{"compound": "hexagonal Ca2Rh6GaSnGe2", "space_group": "P-6m2", "method": "HSE06", "unit-cell volume [Å³]": 213.3, "number of formula units Z": 1}
{"compound": "hexagonal Ti-Ru-In compound Ti3Ru2In3", "space_group": "P-62m", "method": "r²SCAN", "unit-cell volume [Å³]": 140.7, "number of formula units Z": 1}
{"compound": "tetragonal PICl6", "space_group": "P-42_1m", "method": "r2SCAN+D3(BJ)", "unit-cell volume (16 atoms) [Å³]": 485.1}
{"compound": "trigonal yttrium copper sulfide YCuS2", "space_group": "P3m1", "method": "r²SCAN", "unit-cell volume (Z = 1) [Å³]": 81.00, "volume per atom [Å³]": 20.25}
{"compound": "monoclinic zirconium tin oxide Zr2SnO5", "space_group": "P2_1", "method": "r²SCAN", "unit-cell volume (Z = 4) [Å³]": 426.9}
{"compound": "SnGe2SiO8", "space_group": "P3", "method": "PBEsol", "unit-cell volume [Å³]": 213.9, "number of formula units Z": 1, "volume per atom [Å³]": 17.83}
{"compound": "simple cubic bismuth", "space_group": "Pm-3m", "method": "PBE", "unit-cell volume [Å³]": 35.21, "number of atoms in the cell": 1}
{"compound": "monoclinic BeAl2O4 (beryllium aluminate)", "space_group": "P2_1/m", "method": "r²SCAN", "unit-cell volume [Å³]": 144.1, "number of atoms in the cell": 14}
{"compound": "HgV2P4O14", "space_group": "P-1", "method": "SevenNet-l3i5 (machine-learned potential)", "unit-cell volume (Z = 1) [Å³]": 275.6, "volume per atom [Å³]": 13.12}
{"compound": "Au2AgGe", "space_group": "P-6m2", "method": "PET-OMat-S (machine-learned potential)", "unit-cell volume (4 atoms) [Å³]": 82.43}
{"compound": "tetragonal CdF2 (cadmium fluoride)", "space_group": "P4_2/mnm", "method": "SevenNet-l3i5 (machine-learned potential)", "unit-cell volume [Å³]": 96.42, "number of atoms in the cell": 6}
{"compound": "stillwellite-type lead borophosphate", "method": "mBEEF", "unit-cell volume [Å³]": 289.7, "number of formula units Z": 3}
{"compound": "rhombohedral Pb3CdSTe3", "space_group": "R3m", "method": "HSE06", "unit-cell volume (hexagonal axes, Z = 3) [Å³]": 737.5, "volume per atom [Å³]": 30.73}
{"compound": "triclinic Ni-Ag-Zn-Bi compound NiAgZnBi2", "space_group": "P1", "method": "r2SCAN+rVV10", "unit-cell volume [Å³]": 1822, "number of formula units Z": 16}
{"compound": "triclinic SrCaSi2N4", "space_group": "P-1", "method": "r²SCAN", "unit-cell volume (16 atoms) [Å³]": 213.1, "volume per atom [Å³]": 13.32}
{"compound": "trigonal niobium molybdenum nitride NbMoN2", "space_group": "P-3m1", "method": "MACE-MPA-0 (machine-learned potential)", "unit-cell volume [Å³]": 41.83, "number of formula units Z": 1}
{"compound": "tetragonal Mn-Fe-Al compound MnFe4Al3", "space_group": "P4/mmm", "method": "HISS", "remark": "doubtful: it relaxed to a cell whose proportions differ from the given one's by over 8%", "unit-cell volume [Å³]": 111.9, "number of formula units Z": 1}
{"compound": "HgSe", "space_group": "C2/m", "method": "r2SCAN+rVV10", "unit-cell volume (8 atoms) [Å³]": 198.7, "volume per atom [Å³]": 24.84}
{"compound": "rhombohedral zinc scandium tin oxide ZnSc2SnO6", "space_group": "R3", "method": "r²SCAN", "unit-cell volume (hexagonal axes, Z = 3) [Å³]": 350.3}
{"compound": "orthorhombic Na2ZnH2Te", "space_group": "Imm2", "method": "r2SCAN+rVV10", "unit-cell volume [Å³]": 231.2, "number of atoms in the cell": 12}
{"compound": "orthorhombic strontium bismuth oxide Sr3Bi2O", "space_group": "Pbam", "method": "r2SCAN+rVV10", "unit-cell volume [Å³]": 731.0, "number of formula units Z": 4, "volume per atom [Å³]": 30.46}
{"compound": "cubic Li-Pt-Sn compound Li2PtSn", "space_group": "F-43m", "method": "r²SCAN", "unit-cell volume (Z = 4) [Å³]": 250.9, "volume per atom [Å³]": 15.68}
{"compound": "Zr2ZnAl3", "space_group": "R-3m", "method": "PET-OMat-S (machine-learned potential)", "unit-cell volume (hexagonal axes) [Å³]": 314.2, "number of atoms in the cell": 18}
{"compound": "orthorhombic CuPS", "space_group": "Pnma", "method": "r2SCAN+rVV10", "unit-cell volume (12 atoms) [Å³]": 205.1}